InS [Pnnm] | derived from the RPA on formation and cohesion (on PBEsol's orbitals) | formation energy per sulfur atom in the random phase approximation -1.27 eV